First-principles data

According to r²SCAN+U+rVV10, F11OV3 in P2_1 has an in-plane hole effective mass of 5.7 m_0, a hole DOS mass mdh of 11 m_0, an effective density of states in the valence band at 300 K of 9.1e+20 cm⁻³, a ΔE to next VB (same spin) of 0.00 eV and an energy separation between the spin-up and spin-down valence-band maxima of 0.26 eV.
According to r²SCAN+rVV10, Bi2CuF12 in P-1 has an in-plane hole effective mass of 3.9 m_0, a hole DOS mass mdh of 4.9 m_0, an effective density of states in the valence band at 300 K of 2.8e+20 cm⁻³, a ΔE to next VB (same spin) of 1.12 eV and an energy separation between the spin-up and spin-down valence-band maxima of 0.90 eV.